crystal; symmetry; theory; remark; result
hexagonal Laves phase Mn2Co3Ge; P63/mmc; DFT-r2SCAN; -; net moment per formula unit 12.8 μB
TiVFe6; R-3m; DFT-r2SCAN; -; magnetic moment per formula unit 10.99 μB
cubic TaCo2; Fd-3m; DFT-r2SCAN; -; magnetic moment 3.03 μB/formula unit
WC-type ruthenium monoboride; -; DFT-r2SCAN; -; total magnetic moment 0.00 μB/formula unit
tetragonal palladium difluoride (PdF2); I41/amd; DFT-r2SCAN; -; magnetic moment 0.00 μB per formula unit
YAlSe3; Pm; rev-vdW-DF2; -; magnetic moment per formula unit 0.00 μB
hexagonal W2Fe3As; P63/mmc; GAM; another spin order may be lower; net moment 7.13 μB per formula unit
monoclinic VNbO4; C2/m; HISS; other calculations of this phase find no net moment; magnetic moment 2.00 μB/formula unit
Ce5Nb2O12; C2/m; DFT-r2SCAN; the magnetic order is undecided; net magnetic moment per formula unit 4.00 μB
alpha-bismuth iron oxide; -; DFT-HSE06; -; net moment 0.00 μB/formula unit
tetragonal CaInAlTe4; I-4; r2SCAN+rVV10; -; total magnetic moment per formula unit 0.00 μB
hexagonal W4TiC5; P-6m2; DFT-HSE06; other calculations of this phase find no net moment; total magnetic moment 0.56 μB per formula unit
cubic TmRh3C; Pm-3m; DFT-r2SCAN; 4f moments left out; magnetic moment 0.00 μB per formula unit
monoclinic LuScV3O8; Cm; DFT-PBEsol; another spin order may be lower; net moment per formula unit 4.97 μB
rhombohedral SnSb2Te4; R-3m; r2SCAN+rVV10; -; net moment 0.00 μB/formula unit
hexagonal EuCrSi3; P63mc; PBE+U; -; magnetic moment 0.00 μB/formula unit
trigonal BaMg2N2; P-3m1; DFT-PBE; -; net magnetic moment 0.00 μB per formula unit
rhombohedral InGa3O6; R3; DFT-r2SCAN; -; net magnetic moment 0.00 μB/formula unit
beta-cuprous thiocyanate; R3m; DFT-HSE06; -; magnetic moment 0.00 μB/formula unit
rhombohedral NiMnTe6; R-3; DFT-r2SCAN; -; magnetic moment 0.00 μB/formula unit
monoclinic Li3Cu3V2O8; Pm; DFT-r2SCAN; -; magnetic moment 0.00 μB/formula unit
monoclinic potassium vanadium trioxide (KVO3); C2/m; r2SCAN+U; -; magnetic moment per formula unit 0.00 μB
tetragonal CrC4; P4/mnc; DFT-r2SCAN; another spin order may be lower; magnetic moment per formula unit 2.71 μB
BaCa3Ti8F40; Cm; PBE0; -; magnetic moment 0.00 μB/formula unit